DFT results

With DFT-PBEsol, we obtain for tetragonal HgAg2Pd in P4/mmm a magnetic moment of 0.00 μB/formula unit.
With DFT-r2SCAN, we obtain for monoclinic Ga8O18B4 in Cm a magnetic moment per formula unit of 0.00 μB.
Calculations on AgIn3 in Pm-3m with DFT-r2SCAN yield a magnetic moment of 0.00 μB per formula unit.
Calculations on Li3HgN in Pm-3m with r²SCAN+rVV10 yield a magnetic moment of 0.00 μB/formula unit.